Calculations on TlFe3(CO3)4 (space group No. 5) with hybrid DFT (HSE06) yield a sizes of the largest moments within atomic spheres (Fe) of 4.05 μB. With DFT-PBEsol, we obtain for MnTiF6 (space group No. 148) a formation energy of -3.02 eV/atom. With DFT (r2SCAN), we obtain for Hf2CuZn3 (space group No. 25) a plasma frequency of 4.82 eV, a rms Fermi velocity of 4.62 ×10⁵ m/s, a resistivity times mean free path of 10.3 ×10⁻¹⁶ Ω m², a lowest plasma frequency of 3.99 eV, a highest plasma frequency of 5.84 eV and a resistivity times mean free path along best axis of 6.91 ×10⁻¹⁶ Ω m². Calculations on ZrVSi (space group P4/nmm) with DFT (r2SCAN) yield a unscreened plasma energy of free electrons of 3.42 eV, a least unscreened plasma energy over polarisations of 2.36 eV, a lowest plasmon of 18.59 eV, a sunlight absorbed by an opaque piece of 43 %, a daylight through a 10 nm film of 21 % and a width of hyperbolic range of 0.00 eV. Calculations on NbO2 (space group C2) with DFT (r2SCAN) yield a width of hyperbolic range of 0.39 eV and a mean interband ε2 from 800 to 2500 nm of 6.2. With DFT (r2SCAN), we obtain for Ba6V4SeS15 (space group No. 9) a net magnetic moment of 0.00 μB/atom. With r2SCAN+U, we obtain for MgMnF6 (space group R-3) a shear modulus of 38.1 GPa, a Young's modulus of 82.1 GPa, a Poisson ratio of 0.08, a density of 3.43 g/cm³, a hydrostatic bulk modulus of 27.7 GPa and a universal anisotropy index of 2.7. Experiment gives it a density of 3.39 g/cm³ (LiSbF6 type, X-ray density). Calculations on Heusler Cu2TiIn with DFT (r2SCAN) (remark: without LO-TO splitting) yield a highest zone-center phonon frequency of 221 cm-1. With DFT (r2SCAN), we obtain for Zr3AuC (space group No. 63) (remark: metallic, and in good metals electrons carry most of the heat) a bulk over shear modulus of 2.05, a longitudinal sound speed of 5.28 km/s, a transverse sound speed of 2.87 km/s, a mean sound speed of 3.20 km/s, a Debye temperature of 363 K and a minimum lattice thermal conductivity of 0.89 W/(m K). With HSE06+SOC, we obtain for MoSeS (space group No. 164) a undoped Seebeck coefficient (900 K) of -130 μV/K. Calculations on Fe7Co2 (space group No. 164) with DFT (r2SCAN) yield a density of states within about 0.2 eV of the Fermi level of 0.313 states/eV per atom, a spin polarisation near the Fermi level of -22.03 % and a largest spin moment on one atom of 2.827 μB. Calculations on CsCr5S8 (space group C2/m) with hybrid DFT (HSE06) yield a computed band gap of 2.07 eV. With DFT (r2SCAN), we obtain for Ca2PtSnO6 (space group No. 14) a mean Bader charge (Ca) of 1.60 e, a mean Bader charge (Pt) of 1.62 e, a mean Bader charge (Sn) of 2.55 e and a mean Bader charge (O) of -1.23 e. With DFT (r2SCAN), we obtain for Ti6CoNi5 (space group C2/m) a field gradient Vzz (Co) of 2.12 ×10²¹ V/m², a field gradient's asymmetry (Co) of 0.91, a quadrupole coupling size (Co) of 21.5 MHz and a highest NQR line (Co) of 4.21 MHz. Calculations on CaV(AsO4)2 (space group C2/m) with r2SCAN+U yield an elastic constant (C46) of -12.2 GPa. Calculations on MgHf2O5 (space group No. 63) with r2SCAN for the defects, against the other code's G0W0 band edges yield a p-type doping limit above G0W0's valence-band top of 2.89 eV and a n-type doping limit below G0W0's conduction-band bottom of 0.78 eV. With r2SCAN+U, we obtain for Co2Mn3Cr(PO4)6 (space group No. 1) an effective density of valence states at 300 K of 1.2e+20 per cm³, a distance to the next valence band of its spin of 0.82 eV and a distance to the valence top of the other spin of 0.26 eV. With DFT (r2SCAN), we obtain for KRuSe2 (space group R3m) a lowest optical phonon at the zone centre (negative if imaginary) of 107.0 cm⁻¹. Calculations on KScH2As2O8 (space group No. 15) with DFT (r2SCAN) yield a shear modulus of 26.0 GPa, a Young's modulus of 66.1 GPa, a Poisson ratio of 0.27, a density of 3.13 g/cm³, a hydrostatic bulk modulus of 40.7 GPa and a universal anisotropy index of 1.6. Calculations on the 151Eu Mössbauer spectrum of Eu2Zn2P3 (space group C2/m) with DFT (r2SCAN) yield a mean isomer shift against EuF3 of -9.7 mm/s. With r2SCAN with HSE06 band edges, we obtain for Nd(Ga) in GaAl3O6 (space group No. 2) (in the growth regime where the defect forms most readily) a formation energy with Fermi level in mid gap of 3.39 eV. With HSE03, we obtain for YPd2Al (space group No. 194) a computed band gap of 0.00 eV. Calculations on NiGe8As7Te20 (space group No. 8) with r2SCAN+rVV10 yield a shear modulus of 19 GPa and a Young's modulus of 49 GPa. Calculations on Cu2TeSe3 (space group No. 9) with r2SCAN+rVV10 yield a bulk modulus of 47 GPa. With r2SCAN+rVV10, we obtain for UTe2Br6 (space group P-1) a net magnetic moment of 0.00 μB/atom. With DFT (r2SCAN), we obtain for Y2Cu4Zn5 (space group No. 71) a unscreened plasma energy of free electrons of 4.30 eV, a least unscreened plasma energy over polarisations of 3.74 eV, a lowest plasmon of 12.68 eV, a plasmonic quality −ε1/ε2 at 633 nm of 0.85, a sunlight absorbed by an opaque piece of 32 % and a daylight through a 10 nm film of 34 %. With DFT (r2SCAN), we obtain for Ca3Ni2In3 (space group No. 12) a formation energy of -0.41 eV/atom. Calculations on Nb7Au (space group P4/mmm) with DFT (r2SCAN) yield a mean Bader charge (Nb) of 0.21 e and a mean Bader charge (Au) of -1.50 e. With mBEEF, we obtain for the (110) surface of HfTiMoPd (space group P4mm) (6.8 Å film) a work function of 4.23 eV. With vdW-DF-C09, we obtain for ScNi2Si2 (space group No. 139) a formation energy of -0.84 eV/atom. With HSE06+SOC, we obtain for In0.875Al0.125As0.0625Sb0.9375/InSb on InSb(110) an electron barrier from the first layer into the second of 0.044 eV, a hole barrier from the first layer into the second of -0.034 eV, a computed first layer's gap of 0.068 eV and a computed second layer's gap of 0.077 eV. Calculations on RbSmGeS4 (space group No. 11) with hybrid DFT (HSE06) (remark: 4f levels left out) yield a computed band gap of 3.12 eV.